First-principles data

According to r2SCANh, rhombohedral BiFeO3 (R3c) (remark: in its own antiferromagnetic order) has a magnetization M of 0.0 μB/atom. Experimentally, BiFeO3 (perovskite) has a saturation moment per atom of 0.01 μB (in a saturating field, 5 K, weak ferromagnetism of canted antiferromagnet, epitaxial film, SQUID magnetometry).
At the HSE06 hybrid DFT level, a Be atom occupying a B lattice site in SnB2O3F2 (P31m, No. 157) (remark: further charges may be stable) shows a (0/-) charge transition level above the VBM of 0.66 eV and a (0/-) charge transition level below the CBM of 5.14 eV.
According to r2SCAN+U, Ca2TiNbO6 (P21/m, No. 11) has a V/N of 12 Å3/atom.
According to r2SCAN shifted to the HSE06 gap, GdIn3S6 (P21/m, No. 11) has a refractive index n for 589 nm light polarised at 51° to the c axis of 2.93, a refractive index for 589 nm light polarised parallel to the b-axis of 3.01 and a real part of the refractive index at 589 nm with the electric field 28° off the a axis of 3.16.
According to r2SCAN meta-GGA, La2AlSn (Amm2, No. 38) has a log-log slope of magnetic moment versus volume of -0.04 and a bulk modulus of 55.0 GPa.
According to r2SCAN meta-GGA, Sr8PtSi2O14 (C2, No. 5) has a B/G of 2.24, a vl of 5.23 km/s, a shear wave velocity of 2.76 km/s, an average sound speed v_avg of 3.09 km/s, a θD of 376 K and a κ_min of 1.0 W/mK.
At the DFT (PBEsol) level, a (100)-oriented surface of RbSnCl3 (P21/m, No. 11) (22.0 Å film) shows a CBM depth below vacuum of 2.8 eV.
According to r2SCAN+U, a random alloy of Co0.75Zn0.25PtF6 (R-3) has an E_form of -1.9 eV atom⁻¹.